DFT results

Ti4W in P21/m / r2SCAN / hull distance: 81 meV/atom / cohesive energy E_c: 5.28 eV atom⁻¹ / density of states at the Fermi energy: 1.23 per eV per atom / bare Sommerfeld coefficient: 14.50 mJ/(mol K²) / density ρ: 7.39 g/cm3 / ΔH_f (incl. SOC): 0.065 eV atom⁻¹
NbWMo in I4mm / r2SCAN / hull distance: 14 meV/atom / cohesive energy E_c: 6.77 eV atom⁻¹ / density of states at the Fermi energy: 0.37 per eV per atom / bare Sommerfeld coefficient: 2.58 mJ/(mol K²) / density ρ: 12.55 g/cm3 / ΔH_f (incl. SOC): -0.083 eV atom⁻¹
CaGeP in P4/nmm / r2SCAN / hull distance: 73 meV/atom / cohesive energy E_c: 3.90 eV atom⁻¹ / density of states at the Fermi energy: 0.25 per eV per atom / bare Sommerfeld coefficient: 1.77 mJ/(mol K²) / density ρ: 3.49 g/cm3
La2Co3NiAs4 in P-4m2 / r2SCAN / hull distance: 51 meV/atom / cohesive energy E_c: 4.61 eV atom⁻¹ / density of states at the Fermi energy: 0.44 per eV per atom / bare Sommerfeld coefficient: 10.3 mJ/(mol K²) / density ρ: 8.03 g/cm3
L12 YIn3 / r2SCAN / hull distance: 0.0 meV/atom / cohesive energy E_c: 3.36 eV atom⁻¹ / density of states at the Fermi energy: 0.49 per eV per atom / bare Sommerfeld coefficient: 4.60 mJ/(mol K²) / density ρ: 7.33 g/cm3
Ti2AgC in R-3m / r2SCAN / hull distance: 53 meV/atom / cohesive energy E_c: 5.49 eV atom⁻¹ / density of states at the Fermi energy: 0.66 per eV per atom / bare Sommerfeld coefficient: 6.24 mJ/(mol K²) / density ρ: 6.33 g/cm3
Cs2CuAmCl6 in Fm-3m / r2SCAN+rVV10 / hull distance: 11 meV/atom / cohesive energy E_c: 3.68 eV atom⁻¹ / density of states at the Fermi energy: 0.39 per eV per atom / bare Sommerfeld coefficient: 9.3 mJ/(mol K²) / density ρ: 4.60 g/cm3 / ΔH_f (incl. SOC): -2.071 eV atom⁻¹
MnCo4Al3 in Pmmm / r2SCAN / hull distance: 20 meV/atom / cohesive energy E_c: 4.54 eV atom⁻¹ / density of states at the Fermi energy: 0.33 per eV per atom / bare Sommerfeld coefficient: 6.16 mJ/(mol K²) / density ρ: 6.71 g/cm3
ScRh3Sn2 in P-3m1 / r2SCAN / hull distance: 60 meV/atom / cohesive energy E_c: 5.21 eV atom⁻¹ / density of states at the Fermi energy: 0.63 per eV per atom / bare Sommerfeld coefficient: 8.88 mJ/(mol K²) / density ρ: 9.79 g/cm3 / ΔH_f (incl. SOC): -0.725 eV atom⁻¹
ordered AgGa0.5Al1.5 in P21/m / r2SCAN / hull distance: 96 meV/atom / cohesive energy E_c: 3.16 eV atom⁻¹ / density of states at the Fermi energy: 0.26 per eV per atom / bare Sommerfeld coefficient: 1.83 mJ/(mol K²) / density ρ: 5.62 g/cm3
TiPt4Zn3 in Pmma / r2SCAN / hull distance: 12 meV/atom / cohesive energy E_c: 4.74 eV atom⁻¹ / density of states at the Fermi energy: 0.28 per eV per atom / bare Sommerfeld coefficient: 5.28 mJ/(mol K²) / density ρ: 14.66 g/cm3 / ΔH_f (incl. SOC): -0.730 eV atom⁻¹
Ba2GdZrO6 in C2/m / r2SCAN / hull distance: 82 meV/atom / cohesive energy E_c: 6.33 eV atom⁻¹ / density of states at the Fermi energy: 0.64 per eV per atom / bare Sommerfeld coefficient: 15.0 mJ/(mol K²) / density ρ: 6.46 g/cm3